Simulation summary

| Crystal | Space group | Theory | Result |
|---|---|---|---|
| GaZr6Sb | Pm-3 | PET-OMat-S (machine-learned potential) | conventional cell volume 172.7 Å³; number of formula units Z 1 |
| lanthanum yttriate | R-3c | SevenNet-0 (machine-learned potential) | volume of the unit cell (hexagonal axes, 30 atoms) 475.3 Å³ |
| Be6BPO4N4 | P-42m | r2SCAN+rVV10 | unit cell volume 111.7 Å³; number of formula units Z 1 |
| magnesium polonide | F-43m | DFT-HSE06 | unit cell volume (8 atoms) 293.4 Å³; volume per atom 36.67 Å³ |
| Cs2Rb2KCuAs2 | R-3m | MACE-MPA-0 (machine-learned potential) | unit-cell volume (hexagonal axes) 892.6 Å³; number of atoms in the cell 24 |
| ZrHf4N5 | R-3m | DFT-PBE | unit-cell volume (hexagonal axes, 30 atoms) 352.7 Å³ |
| Sc2Ge5 | Cmmm | DFT-r2SCAN | volume of the conventional unit cell (28 atoms) 510.4 Å³; volume per atom 18.23 Å³ |
| NiPdGeSi | Pm | DFT (LDA) | unit-cell volume 107.8 Å³; number of atoms in the cell 8 |
| Al4NiSr | Pmma | DFT-r2SCAN | cell volume (Z = 2) 228.7 Å³; volume per atom 19.06 Å³ |
| Sn2In2Ca | P-3m1 | optB88-vdW | unit cell volume (5 atoms) 150.6 Å³ |
| Ag3Zr6TiHf2 | Cmmm | DFT-PBEsol | conventional cell volume 485.2 Å³; number of atoms in the cell 24 |
| dilithium disulfide | P63/mmc | PET-OMat-S (machine-learned potential) | volume of the conventional unit cell 131.1 Å³; number of atoms in the cell 8 |
| CaZnBiF | P4/nmm | DFT-r2SCAN | unit cell volume 166.7 Å³; number of atoms in the cell 8 |
| Ga4InAlSe3S3 | Cm | r2SCAN+D3(BJ) | cell volume 571.2 Å³; number of atoms in the cell 24; volume per atom 23.80 Å³ |
| AlGaN2 | P3m1 | HSE06+D3 | cell volume 42.56 Å³; number of formula units Z 1 |
| strontium hafnium selenide | Cmcm | r2SCAN+rVV10 | volume of the unit cell (Z = 4) 508.0 Å³; volume per atom 25.40 Å³ |
| simple cubic elemental tin | - | DFT (LDA) | unit cell volume 27.18 Å³; number of atoms in the cell 1 |
| Mg2La2Pd | I4/mmm | OFR2 | unit cell volume 263.6 Å³; number of atoms in the cell 10; volume per atom 26.36 Å³ |
| calcium zirconium trioxide | R3c | rigid-ion Morse (force field) | volume of the conventional unit cell (hexagonal axes) 398.8 Å³; number of formula units Z 6 |
| VNb2CN2 | Cm | PET-OMat-S (machine-learned potential) | unit-cell volume 126.3 Å³; number of atoms in the cell 12 |
| Ni8As6BiSb | Fmm2 | DFT-PBE | cell volume 1000 Å³; number of atoms in the cell 64 |
| Ga2NSb | P3m1 | SevenNet-l3i5 (machine-learned potential) | unit cell volume 295.7 Å³; number of atoms in the cell 16 |
| SrSi2 | P63/mmc | OFR2 | cell volume 137.0 Å³; number of formula units Z 2; volume per atom 22.83 Å³ |
| Na2HOBr | P21/m | SevenNet-l3i5 (machine-learned potential) | cell volume V 175.0 Å³; number of atoms in the cell 10 |
| Y6RuSb2 | P-62m | r2SCAN+rVV10 | cell volume (Z = 1) 243.4 Å³ |
| orthorhombic osmium diboride | - | vdW-DF-cx | unit cell volume 54.96 Å³; number of formula units Z 2 |
| La2Ag4MgCd | P4/mmm | DFT-r2SCAN | unit cell volume 188.0 Å³; number of atoms in the cell 8; volume per atom 23.50 Å³ |
| IrCo6 | P-3m1 | PET-OMat-S (machine-learned potential) | unit cell volume (14 atoms) 162.2 Å³ |
| NaCl-type stannous selenide | - | rev-vdW-DF2 | cell volume V (8 atoms) 226.8 Å³ |
| V2HfS3Se3 | P3m1 | r2SCAN+D3(BJ) | volume of the conventional unit cell 185.1 Å³; number of atoms in the cell 9 |
| indium monoiodide | Cmcm | r2SCAN+D3 | volume of the unit cell 291.1 Å³; number of atoms in the cell 8 |
| WNbGeC3 | P3m1 | DFT-r2SCAN | unit cell volume (6 atoms) 78.01 Å³ |